First-principles data

MACE-MPA-0 (machine-learned potential) run on Ti2C (P42/mnm) finished: unit cell volume = 77.92 Å³, number of formula units Z = 2
r²SCAN run on monoclinic Al₄AsN₃ (Cm) finished: unit cell volume = 207.9 Å³, number of atoms in the cell = 16